r²SCAN gives Ca2PdZn3 [#166] a plasma frequency ω_p of 5.76 eV, a √⟨v_F²⟩ of 6.59 ×10⁵ m/s, a ρ_0λ product of 11.1 ×10⁻¹⁶ Ω m², a plasma frequency along the direction where it is lowest of 5.55 eV, a Drude plasma energy (maximum over directions) of 5.87 eV and a resistivity scaling figure of merit ρλ for the best axis of 10.8 ×10⁻¹⁶ Ω m².

r²SCAN gives Fe4Co8Al3Si [R-3m] a plasma frequency ω_p of 5.42 eV, a √⟨v_F²⟩ of 8.54 ×10⁵ m/s, a ρ_0λ product of 14.5 ×10⁻¹⁶ Ω m², a plasma frequency along the direction where it is lowest of 5.12 eV, a Drude plasma energy (maximum over directions) of 5.56 eV and a resistivity scaling figure of merit ρλ for the best axis of 13.7 ×10⁻¹⁶ Ω m².